Simulation summary

CdHf2N (space group P6_3/mmc) was studied in r2SCAN, where its volume of the unit cell equals 134.1 Å³, its number of atoms in the cell equals 8 and its volume per atom equals 16.76 Å³.

Ir3Cr (space group Pm-3m) was studied in PBEsol, where its cell volume V (4 atoms) equals 53.97 Å³.

SnInTe2 (space group R-3m) was studied in r2SCAN+rVV10, where its unit cell volume (hexagonal axes) equals 367.6 Å³ and its number of atoms in the cell equals 12.

Mn5S6 (space group P-31c) was studied in SevenNet-l3i5 (machine-learned potential) (remark: not the ground state), where its unit cell volume equals 380.8 Å³, its number of formula units Z equals 2 and its volume per atom equals 17.31 Å³.

Within r2SCAN+rVV10, NaCu3Se2 (space group C2/m) is found to have a unit cell volume of 420.0 Å³, a number of atoms in the cell of 24 and a volume per atom of 17.50 Å³.

V4PdAu3Ni16 (space group P-43m) was studied in PET-OMat-S (machine-learned potential), where its cell volume V equals 292.0 Å³ and its number of formula units Z equals 1.

In2AgSc3 (space group P4/mmm) was studied in LAK, where its unit-cell volume equals 137.0 Å³ and its number of formula units Z equals 1.

Ti2VHfO8 (space group P422) was studied in PET-OMat-S (machine-learned potential), where its cell volume V (12 atoms) equals 121.3 Å³ and its volume per atom equals 10.11 Å³.

AlBi2LaO6 (space group Pmn2_1) was studied in PBEsol, where its volume of the conventional unit cell equals 307.3 Å³, its number of atoms in the cell equals 20 and its volume per atom equals 15.37 Å³.

Within PET-OMat-S (machine-learned potential), SnPbSSe (space group R3m) is found to have a cell volume V (hexagonal axes) of 659.1 Å³ and a number of formula units Z of 6.

Within PET-OMAD-S (machine-learned potential), β-RuTa is found to have a unit cell volume (Z = 1) of 30.93 Å³.

CeNi2 (space group Fd-3m) was studied in r2SCAN, where its unit cell volume equals 361.4 Å³ and its number of formula units Z equals 8.

Within SevenNet-l3i5+D3(BJ) (machine-learned potential), Rb3KGa4H4 (space group Pm) is found to have a volume of the unit cell of 270.9 Å³ and a number of formula units Z of 1.

Mg3GeTe4 (space group I-42m) was studied in WC, where its unit cell volume (16 atoms) equals 547.6 Å³.

Sc4Pd3Pt (space group Im-3m) was studied in PBEsol, where its unit cell volume equals 278.1 Å³, its number of atoms in the cell equals 16 and its volume per atom equals 17.38 Å³.

Within PBEsol, AlZnScO4 (space group R3m) is found to have a cell volume V (hexagonal axes, 21 atoms) of 236.9 Å³.